DFT results

Task: estimate the DFT-r2SCAN result for the IrLaOs3Sb12 (02-21) surface in R-3 (remark: may be polar).
Answer: surface energy 1.0 J/m²

Q: What does DFT-r2SCAN give for the LaPd3Sb2 (401) surface in C2/m?
A: The surface energy is 1.0 J/m².

Task: estimate the DFT-r2SCAN result for the Ca5Ga6O14 (221) surface in Cmc2_1.
Answer: surface energy 1.2 J/m²